DFT results

Compound & Space group & Functional & Result \\
\hline
Pt4GeSe5 & R-3m & PBEsol & conventional cell volume (hexagonal axes) 545.4 Å³; number of formula units Z 3 \\
Sn8Te7S & R3m & r2SCAN+rVV10 & conventional cell volume (hexagonal axes) 1504 Å³; number of formula units Z 3; volume per atom 31.34 Å³ \\
monoclinic Cs1 Na2 S1 Sb1 Se3 & #8 & PET-OMat-S (machine-learned potential) & conventional cell volume 546.0 Å³; number of atoms in the cell 16 \\
Ga3PAsSb & P3m1 & LDA & conventional cell volume 140.7 Å³; number of atoms in the cell 6 \\
triclinic C$_{17}$H$_{14}$O$_7$ & #2 & r2SCAN+rVV10 & conventional cell volume (76 atoms) 698.4 Å³ \\
rhombohedral Mo6 Sb1 Se8 & #148 & PET-OMAD-S (machine-learned potential) & conventional cell volume (hexagonal axes, Z = 3) 900.9 Å³ \\
rhombohedral Mg2 Sn3 & #166 & PET-OMat-S (machine-learned potential) & conventional cell volume (hexagonal axes, Z = 3) 378.8 Å³ \\
tetragonal Sn1 V7 & #139 & MACE-MPA-0 (machine-learned potential) & conventional cell volume 228.3 Å³; number of formula units Z 2 \\
rhombohedral As2 Ga4 In1 N3 & #160 & PBEsol & conventional cell volume (hexagonal axes) 490.4 Å³; number of formula units Z 3 \\
orthorhombic Al3 Sb3 Si4 & #44 & r2SCAN+rVV10 & conventional cell volume 504.6 Å³; number of atoms in the cell 20 \\
cubic perovskite SrFeO3 & Pm-3m & r²SCAN & conventional cell volume 56.15 Å³; number of atoms in the cell 5; volume per atom 11.23 Å³ \\
orthorhombic Cd1 Sr4 Zn1 & #65 & HSE06 & conventional cell volume 480.2 Å³; number of atoms in the cell 12 \\
monoclinic Al2 Cl7 Cu1 & #9 & r2SCAN+rVV10 & conventional cell volume 977.2 Å³; number of formula units Z 4; volume per atom 24.43 Å³ \\
α-caustic soda & - & PET-OMat-S (machine-learned potential) & conventional cell volume (12 atoms) 135.1 Å³ \\
cubic Cs1 O3 Sb1 & #221 & SevenNet-0 (machine-learned potential) & conventional cell volume (5 atoms) 73.61 Å³ \\
SiGe & Pmma & PET-OMat-S (machine-learned potential) & conventional cell volume 87.79 Å³; number of formula units Z 2 \\
monoclinic S1 Se3 Si1 Sn2 & #8 & PBEsol & conventional cell volume 388.2 Å³; number of formula units Z 2; volume per atom 27.73 Å³ \\
trigonal S4 Sn1 Ti1 & #164 & optB88-vdW & conventional cell volume 128.4 Å³; number of atoms in the cell 6; volume per atom 21.41 Å³ \\
CsYHgBr6 & P312 & PBEsol & conventional cell volume 359.9 Å³; number of formula units Z 1; volume per atom 39.99 Å³ \\
tetragonal Ba1 Ir1 Mg1 Zn2 & #123 & r²SCAN & conventional cell volume 120.6 Å³; number of atoms in the cell 5 \\
trigonal Ca1 O6 Pd1 Se1 & #149 & r²SCAN & conventional cell volume 108.7 Å³; number of formula units Z 1 \\
tetragonal Ca1 Pt3 Y2 & #123 & r²SCAN & conventional cell volume (6 atoms) 127.0 Å³ \\
tetragonal Ba16 Hf3 O48 Si1 Ti12 & #107 & HSE06 & conventional cell volume 2091 Å³; number of atoms in the cell 160; volume per atom 13.07 Å³ \\
orthorhombic Mn1 Ni2 & #65 & r²SCAN & conventional cell volume 138.0 Å³; number of formula units Z 4; volume per atom 11.50 Å³ \\